Calculations on FeSb$_{2}$Zr$_{5}$ (I4/mcm) with r2SCAN meta-GGA yield a T$_{Curie}$ of 325 K, a mean-field transition temperature T$_{MF}$ of 710 K, a Curie–Weiss temperature of 710 K and a bandwidth of spin-wave excitations of 221 meV.

With rev-vdW-DF2, we obtain for the (100) surface of TaFePt2 (I4/mmm) (7.7 Å film) (remark: doubtful: it includes the strain energy of another functional's geometry) a surface energy γ of 2.89 J/m^2.

With r2SCAN meta-GGA, we obtain for TbCoC2 (Amm2) an ε$_{1}$ at 633 nm of 5.1 and an ε″(633 nm) of 11.

With GW (G0W0@r2SCAN), we obtain for Ba3NiO4 (I4/mmm) a calculated energy gap of 2.49 eV.

With r2SCAN+rVV10, we obtain for Cr$_{3}$GaTe$_{8}$Zn$_{2}$ (R$\bar{3}$m) (at T = 300 K) a frequency below which phonons contribute 50% of κ$_{L}$ of 31 cm^-1 and a frequency below which phonons contribute 90% of κ$_{L}$ of 78 cm^-1.

With DFT (PBEsol), we obtain for Mg$_{2}$O$_{8}$Sb$_{2}$Sr (R$\bar{3}$) (lattice parameters set to SrMg$_{2}$P$_{2}$O$_{8}$ values) a lowest zone-centre optic mode frequency (negative when imaginary) of 82.27 cm^-1, a mean clamped-ion dielectric constant of 4.055, a mean long-wavelength refractive index of 2.014 and a birefringence (n$_{e}$ − n$_{o}$) of -0.037.

Calculations on C15H16N2 (P-1) with r2SCAN+rVV10 yield an electron DOS effective mass of 2.9 m_e, a conduction band effective density of states N$_{c}$ at 300 K of 1.2e+20 cm^-3, an energy separation between the two lowest conduction bands of 0.09 eV, a hole effective mass of 3.6 m_e, a valence band DOS mass of 4.1 m_e and an effective density of states in the valence band at 300 K of 2.1e+20 cm^-3.

With r2SCAN meta-GGA, we obtain for Rh5Pt4 (I4/mmm) (remark: metallic, and in good metals electrons carry most of the heat) a B/G of 2.29, a v$_{l}$ of 5.16 km s⁻¹, a transverse speed of sound of 2.71 km s⁻¹, a mean acoustic wave velocity of 3.03 km s⁻¹, a Debye temperature of 371 K and a κ$_{ph}$,min of 0.99 W m-1 K-1.

With r2SCAN+rVV10, we obtain for AlCaCl$_{6}$Na (P312) an enthalpy of formation of -2.21 eV/atom.

Calculations on Ta7Nb8IrC16 (P-1) with r2SCAN meta-GGA yield a shear modulus of 199 GPa and a Young's modulus of 492 GPa.

Calculations on MoNa$_{3}$O$_{4}$ (Pmn2$_{1}$) with r2SCAN+U+rVV10 yield an enthalpy of formation of -1.94 eV/atom.

Calculations on Mn6RhPt (P4/mmm) with r2SCAN with spin–orbit coupling yield a magnetocrystalline anisotropy constant of 5.45 MJ/m³, a MCA energy of 0.64 meV per magnetic atom, an anisotropy field B$_{a}$ of 19 T, a magnetic hardness parameter √(K/(μ₀M_s²)) of 3.59, an upper bound on (BH)_max of 106 kJ/m³ and a spin magnetization of 0.73 T.